Computed values

r2SCAN run on Er3CuAl3Si2 (P-62m) (remark: 4f moments left out) finished: total magnetic moment = 0.00 μB per formula unit
r2SCAN-L run on AmO2 (P4_2/mnm) (remark: another spin order may be lower) finished: total magnetic moment = 5.00 μB/formula unit
PBEsol run on CsSc2OTe2 (P4/mmm) finished: total spin moment = 0.00 μB per formula unit
r2SCAN run on PaAsTe (P4/nmm) finished: magnetic moment = 0.00 μB per formula unit
PBE run on Co2O(PO4) (I4_1/amd) finished: magnetic moment = 0.00 μB/formula unit
r2SCAN run on CuNi4Se8 (F-43m) finished: net moment per formula unit = 0.23 μB
r2SCAN run on FeNi6Cu (P4/mmm) finished: magnetic moment = 6.83 μB/formula unit
PBEsol run on MnWB4 (Immm) (remark: another spin order may be lower) finished: magnetic moment = 2.66 μB/formula unit
r2SCAN run on Mn2Ni2Zn (I4mm) finished: magnetic moment per formula unit = 9.29 μB
PBEsol run on Co8RhPt (P4/m) (remark: another spin order may be lower) finished: total spin moment = 14.52 μB per formula unit
PBEsol+SOC run on Mn3N (P6_322) (remark: not the ground state) finished: total spin moment = 7.65 μB/formula unit
r2SCAN run on LuAlF6 (P-31c) finished: magnetic moment per formula unit = 0.00 μB
PBE run on LiNi2Ga (Fm-3m) finished: net magnetic moment per formula unit = 0.00 μB
r2SCAN run on Ac8Pd9Se12 (I-42d) finished: total spin moment = 0.00 μB/formula unit
r2SCAN run on Sc2CS (R-3m) finished: net magnetic moment = 0.00 μB/formula unit
PBE0 run on GdNbO4 (I4_1/amd) (remark: other calculations of this phase find no net moment) finished: total spin moment per formula unit = 7.00 μB